crystal & space group & case & method & remark & result & experiment \\
\hline
Pd3As2S8 & P-3m1 & at 300 K & r²SCAN+rVV10 & - & cubic forces at classical thermal displacements percent of harmonic 18; four phonon percent of heat carrying phonons scattering 9; tunnelling percent of conductivity 3 & - \\
Sr$_{2}$SnO$_{4}$ (strontium tin oxide) & Cmce & strontium monovacancy & r²SCAN with HSE06 band edges & - & zero phonon line (electron capture at charge -1) 3.00 eV; relaxation energy (electron capture at charge -1) 1.10 eV; mean phonon energy (electron capture at charge -1) 44 meV; lower bound on the Huang Rhys factor (electron capture at charge -1) 25.1; classical barrier to nonradiative capture (electron capture at charge -1) 0.82 eV; emission peak if radiative (electron capture at charge -1) 1.90 eV & - \\
AlP(001) covered by Sn & - & - & r²SCAN with HSE06 band edges & this method failed a lab check: a barrier's change between two contacts on one III–V crystal; this method failed a lab check: a barrier's change between two nitrides or other such compounds on Si or Ge & electron barrier 0.562 eV; hole barrier 1.70 eV & - \\
NdCd(110) [Pm$\bar{3}$m]/SrCu$_{2}$O$_{2}$(100) [I4$_{1}$/amd] & - & - & r²SCAN+rVV10 & this method failed a lab check: work of separation & work of separation 1.57 J/m² & - \\
CdBeSe$_{2}$ (cadmium beryllium selenide) & Pna2$_{1}$ & - & r2SCAN & - & rms displacement along one axis at 298 K (Cd) 0.118 Å; rms displacement along one axis at 298 K (Be) 0.105 Å; rms displacement along one axis at 298 K (Se) 0.095 Å & - \\
YB$_{2}$C & P4$_{2}$/mbc & - & r2SCAN & - & mean Bader charge (Y) 1.76 e; mean Bader charge (B) 0.37 e; mean Bader charge (C) -2.51 e & - \\
SrYNO & P4/mmm & - & WC & - & computed band gap 0.51 eV & - \\
NiHfCl6 & P-31c & - & r²SCAN+U+rVV10 & - & Neel temperature 4.1 K; mean field temperature 4.8 K; Curie Weiss temperature -1.5 K; magnon bandwidth 1.5 meV & - \\
Hg$_{3}$Zn$_{2}$Te$_{5}$ (mercury zinc telluride) & C2 & - & Stillinger-Weber (force field) & - & shear modulus (Hill average) 16.40 GPa; Young's modulus (Hill average) 44.00 GPa; Poisson's ratio (Hill average) 0.342; longitudinal speed of sound in a polycrystal 3.069 km/s; transverse speed of sound in a polycrystal 1.506 km/s; elastic Debye temperature 159.5 K & - \\
AcMnOTe2 & C2/m & - & r2SCAN & - & computed band gap 0.00 eV & - \\
(010)-oriented double perovskite Ca$_{2}$CrSbO$_{6}$ surface & - & terminated by 2 O over Ca & r²SCAN+U & - & moment within spheres of topmost atoms (Cr) 2.21 μB & - \\
baddeleyite-type HfO$_{2}$ & - & niobium–fluorine defect pair ($\mathrm{Nb_{Hf}}$–$\mathrm{F_{O}}$) & PBE0 & some electrons of F_O–Nb_Hf(-3) may be the host's own & transition level above valence band (0/-3) 5.97 eV & - \\
Na3Sr(CO3)(PO4) & P21 & - & r2SCAN & - & nearest neighbours (C–O) 1.28 Å; nearest neighbours (P–O) 1.54 Å; nearest neighbours (Na–O) 2.25 Å; nearest neighbours (Sr–O) 2.49 Å & - \\
Cu$_{5}$AlSi (copper aluminum silicide) & Cm & - & r2SCAN & - & volume 11.9 Å³/atom & - \\
Sb$_{2}$(SeO$_{3}$)$_{2}$(SeO$_{4}$) & C2/c & - & HSE06 & - & computed least direct gap 5.07 eV; density 4.08 g/cm³; energy above competing phases 45 meV/atom & - \\
(110)-oriented intermetallic BaSrPdAg surface & F$\bar{4}$3m & 16.2 Å thin film & HSE06 & - & work function 2.14 eV & - \\
(110)-oriented intermetallic Au$_{4}$Ag$_{4}$Sn surface & I4/mmm & 12.6 Å thin film & PET-OMat-S (machine-learned potential) & - & surface energy 0.91 J/m2 & - \\
Hf(SeO$_{3}$)$_{2}$ & P2$_{1}$/c & negative charge carriers (e⁻) & r²SCAN + SOC & - & highest power factor over relaxation time (600 K) 23 ×10¹⁰ W/(m K² s); highest power factor over relaxation time (900 K) 32 ×10¹⁰ W/(m K² s) & - \\
YbMnRhGe$_{2}$ (ytterbium manganese rhodium germanide) & I$\bar{4}$m2 & - & r2SCAN & - & volume 17.5 Å³/atom & - \\
intermetallic NbCrIr$_{2}$ & P4/mmm & - & r2SCAN & - & nearest neighbours (Cr–Ir) 2.73 Å; nearest neighbours (Nb–Ir) 2.73 Å & - \\
intermetallic Ti$_{5}$CrGa$_{2}$ & P$\bar{4}$m2 & - & r2SCAN & - & elastic constant (C11) 209 GPa; elastic constant (C12) 74.8 GPa; elastic constant (C13) 59.4 GPa; elastic constant (C33) 230 GPa; elastic constant (C44) 60.1 GPa; elastic constant (C66) 59.7 GPa & - \\
Ta$_{5}$VSb$_{2}$ (tantalum vanadium antimonide) & P$\bar{4}$m2 & - & r2SCAN & - & absorption of a small sphere in water (400 to 700 nm) 10 μm²/μm³; absorption of a small sphere in water (700 to 1350 nm) 3.8 μm²/μm³ & - \\
Mg2MnTa2O8 & C2/c & - & r²SCAN+U & - & bulk over shear modulus 2.21; longitudinal sound speed 5.94 km/s; transverse sound speed 3.16 km/s; mean sound speed 3.53 km/s; Debye temperature 466 K; minimum lattice thermal conductivity 1.3 W/(m K) & - \\
SrAg$_{2}$PdCl$_{6}$ (strontium silver palladium chloride) & P1 & - & r²SCAN+rVV10 shifted to the HSE06 gap & - & refractive index at 589 nm (at 45° from a) 1.93; refractive index at 589 nm (at 20° from c) 2.28; refractive index at 589 nm (another way at 45° from a) 2.47 & - \\
K$_{3}$AuSe$_{2}$ (potassium gold selenide) & R$\bar{3}$c & - & MACE-MPA-0 (machine-learned potential) & - & energy of formation -0.99 eV/atom & - \\
W$_{8}$Ge (tungsten germanide) & R$\bar{3}$ & - & r2SCAN & - & shear modulus 125 GPa; Young's modulus 330 GPa & - \\
andradite garnet Ca$_{3}$Fe$_{2}$Si$_{3}$O$_{12}$ & - & - & AM05 & - & elastic constant C33 253 GPa; elastic constant C44 74.4 GPa; elastic constant C66 74.4 GPa & C44 85 GPa (andradite, garnet, single crystal, 298 K, 96 mol% andradite) \\
Rb$_{5}$Rh$_{2}$O$_{6}$ (rubidium rhodium oxide) & C2/c & - & r2SCAN & - & field gradient Vzz (Rh) -8.84 ×10²¹ V/m²; field gradient's asymmetry (Rh) 0.44 & - \\
K₃Mg₂US₆ & No. 12 & - & r2SCAN & - & electron density of states mass 8.6 m_e; effective density of conduction states at 300 K 6.3e+20 per cm³; distance to the next conduction band of its spin 0.00 eV; distance to the conduction bottom of the other spin 0.35 eV; hole density of states mass 25 m_e; effective density of valence states at 300 K 3.1e+21 per cm³ & - \\
LaAg$_{2}$SbSe$_{4}$ & Imma & - & r²SCAN+rVV10 & - & energy of formation -0.81 eV/atom & - \\
intermetallic Hf$_{3}$Ag & P4/mmm & - & LDA & without LO-TO splitting & top optical phonon 162 cm-1 & - \\
FeSe$_{2}$ (iron selenide) & Pa$\bar{3}$ & substitutional sulfur on the selenium site & r²SCAN with HSE06 band edges & - & unpaired electrons (charge +1) 1; unpaired electrons (charge 0) 0.00 & - \\